First-principles data

LiBa2ReN4 (space group P2_1/m), Mg_Li
functional: HSE06
(0/+) defect level above the top of the valence band: 2.77 eV
(0/+) defect level below the bottom of the conduction band: 0.05 eV

Pd3In2Ge (space group P6/mmm)
functional: MACE-MPA-0 (machine-learned potential)
frequency of the lowest Γ-point optical mode (negative values denote imaginary frequencies): -68.79 1/cm

cuprous oxide (Cu2O) (space group P2_1/m)
functional: HSE06
calculated direct band gap: 0.65 eV
calculated Eg (with SOC): 0.35 eV
calculated min. direct gap (incl. SOC): 0.64 eV
observed: Cu2O (Pn-3m): band gap = 2.1 eV (298 K), band gap = 2.17 eV (0 K)

RbBr6Cl (space group P1)
functional: r2SCAN
r2SCAN gap without SOC: 2.14 eV

Zr3Rh2PdZn2Al (space group Amm2)
functional: r2SCAN
avg. Bader vol. (Zr): 14.1 Å³
avg. Bader vol. (Rh): 23.6 Å³
avg. Bader vol. (Pd): 22.9 Å³
avg. Bader vol. (Zn): 15.4 Å³
avg. Bader vol. (Al): 9.9 Å³

U2Os2Zn (space group Immm)
functional: r2SCAN
PDOS(EF) of uranium 6d orbitals per eV per atom of U: 0.45
PDOS(EF) of uranium 5f orbitals per eV per atom of U: 2.38
PDOS(EF) of osmium 5d orbitals per eV per atom of Os: 0.27
PDOS(EF) of zinc 3d orbitals per eV per atom of Zn: 0.021

PdBi2/1L-MoSSe (Se side down) junction
functional: r2SCAN+rVV10
unrelaxed W_sep: 0.346 J m⁻²
sheet-to-surface distance: 3.55 angstrom
work function Φ of the contact: 3.81 eV
shift of the vacuum level caused by the 2D overlayer: 1.07 eV

Sc2GeO4 (space group Fd-3m), under 12 GPa pressure
functional: LAK
calculated Eg (direct): 2.654 eV

LiBa2Ge3 (space group Fddd)
functional: r2SCAN
m*h,b: 0.89 m0
m*h,∥c: 1.2 m0
hole effective mass along the a axis: 3.1 m0

C11H18N2O2 (space group P-1)
functional: r2SCAN+rVV10
ΔE_hull: 93 meV/atom
cohesive energy: 4.58 eV/atom
crystallographic density Dx: 1.34 g/cc

CaLa2Co4Ga2 (space group C2/m)
functional: r2SCAN
saturation magnetisation μ_0M_s: 0.35 T
spin polarization ratio at the Fermi level: 11 %

LiAg2Bi3S6 (space group C2/m)
functional: r2SCAN
conduction-band density-of-states effective mass: 0.39 m0
effective density of states at the conduction band edge at room temperature: 6e+18 cm^-3
ΔE to next CB: 0.49 eV
hole eff. mass: 0.50 m0
hole density-of-states effective mass: 1.8 m0
effective density of states in the valence band at room temperature: 5.8e+19 cm^-3

VRuCoGa(110) slab (space group F-43m), d_slab = 8.2 Å
functional: MACE-MPA-0 (machine-learned potential)
E_surf: 1.96 J m⁻²

pyrochlore lutetium titanate, under 1.5 GPa pressure
functional: HSEsol
calculated Eg (direct): 4.305 eV

La2AlGe3 (space group Imm2)
functional: r2SCAN
real part of the relative permittivity at 633 nm: -1.4
imaginary part of the dielectric function at 633 nm: 14

ordered Mg0.5Cd0.5Te (space group Pmc2_1), V_Cd, at the allowed chemical potentials that minimize its formation energy
functional: r2SCAN+rVV10 with HSE06 band edges
remark: further charges may be stable
energy of defect formation with the Fermi level at the gap centre: 1.39 eV

Pb2FeO2F2 (space group I4/mmm)
functional: PBEsol
frequency of the lowest Γ-point optical mode (negative values denote imaginary frequencies): 52.70 1/cm

Rb2Te2 (space group Pbam)
functional: r2SCAN+rVV10
enthalpy of formation: -1.03 eV/atom

C10H20CdN10O10 (space group P-1)
functional: r2SCAN+rVV10
ΔE_hull: 149 meV/atom
cohesive energy: 4.50 eV/atom
crystallographic density Dx: 1.97 g/cc

Nb2W (space group I4/mmm)
functional: r2SCAN
K0: 211 GPa

W2CrB2 (space group P4/mbm)
functional: r2SCAN
single-crystal elastic constant C11: 580 GPa
single-crystal elastic constant C12: 171 GPa
single-crystal elastic constant C13: 221 GPa
single-crystal elastic constant C33: 583 GPa
single-crystal elastic constant C44: 257 GPa
single-crystal elastic constant C66: 201 GPa

Li2Cu2IrO6 (space group C2/m)
functional: r2SCAN
magnetic transition temperature (MFA): 538 K
bandwidth of the spin-wave dispersion: 266 meV
max. magnon speed: 39 km/s
minimum magnon velocity v_min: 5.8 km/s

Ag2SF (space group Imma)
functional: r2SCAN
K0: 84 GPa

Sr2NF (space group Fd-3m), at 300 K
functional: r2SCAN
frequency below which phonons contribute 50% of κL in 100 nm grains: 63 1/cm
frequency below which phonons contribute 90% of κL in 100 nm grains: 204 1/cm

Fe5Co3 (space group P4/mmm)
functional: r2SCAN
interband part of Im ε(ω) at a photon energy of 3 eV: 18
interband part of Im ε(ω) at a photon energy of 5 eV: 4.8

ZrGa2Al (space group I-4m2)
functional: r2SCAN
Al 3p PDOS per atom integrated over occupied states: 2.0
Al 3p-band center vs. EF (occupied states): -3.41 eV

ordered Ge0.5Si0.5 (space group R-3m)
functional: HSE06
calculated band gap: 1.00 eV
observed: Ge0.5Si0.5 (alloy, amorphous): optical gap = 1.45 eV (film, hydrogenated a-Si,Ge:H, about 50 at.% Ge, glow discharge, Tauc plot)

Zr6RuBi2 (space group P31m), Ta_Zr (13-fold site), 1 out of 18
functional: rev-vdW-DF2
remark: doubtful: it includes the strain energy of another functional's geometry
energy of substitution: 1.41 eV

Ba2Ir2In (space group Immm)
functional: r2SCAN
plasma frequency: 3.26 eV
square root of the mean-square Fermi velocity: 4.98 ×10⁵ m/s
ρλ: 24.4 ×10⁻¹⁶ Ω m²
smallest intraband plasma frequency: 1.87 eV
largest intraband plasma frequency: 4.03 eV
resistivity–mean free path product along the best axis: 16.5 ×10⁻¹⁶ Ω m²

Rb2IrF6 (space group P-3m1)
functional: r2SCAN
ΔE_hull: 0.0 meV/atom
cohesive energy: 3.98 eV/atom
crystallographic density Dx: 5.42 g/cc
E_form (SOC): -2.461 eV/atom
spin-orbit-corrected cohesive energy E_coh: 3.92 eV/atom

Nb2VRu (space group P4/mmm)
functional: r2SCAN
interband part of Im ε(ω) at a photon energy of 3 eV: 24
interband part of Im ε(ω) at a photon energy of 5 eV: 15

C3H9ClN2O2 (space group P2_1)
functional: r2SCAN+rVV10
mean Bader charge on carbon atoms: 0.80 e
mean Bader charge on hydrogen atoms: 0.36 e
mean Bader charge on oxygen atoms: -1.22 e
mean Bader charge on nitrogen atoms: -1.23 e
mean Bader charge on chlorine atoms: -0.76 e